DFT results

Compound; Functional; Remark; Result
M'-TmTaO4; DFT-r2SCAN; 4f moments left out; total magnetic moment per atom 0.00 μ_B/atom
Fm-3m LiF(100)/R-3 La4Ti3O12(10-14) junction; r²SCAN+rVV10 with HSE06 band edges; -; "VBO (LiF relative to La4Ti3O12) -3.28 eV; CBO (LiF relative to La4Ti3O12) 4.07 eV"